With r2SCAN with HSE06 band edges, we obtain for a nitrogen dopant on an arsenic site (N_As) in As₂Hf₂IrRh (Pm, monoclinic) (1b position, fractional coordinates 0.12, 0.5, 0.88, optimal growth conditions for forming the defect) a defect formation energy ΔHD,q (q = 0, EF = EV) of 5.97 eV, a defect formation energy ΔHD,q (q = -1, EF = EV) of 6.18 eV and a defect formation energy ΔHD,q (q = -2, EF = EV) of 6.92 eV.

Calculations on BCl₂CsO₃Zn₂ (R32, rhombohedral) with DFT (r2SCAN) yield a dimensionless Fröhlich coupling strength for electrons of 3.14, an e⁻ polaron binding energy of 108 meV, an effective mass of the electron polaron of 0.95 m₀, a hole Fröhlich parameter αh of 7.87 and a ⟨ħω_LO⟩ of 33 meV.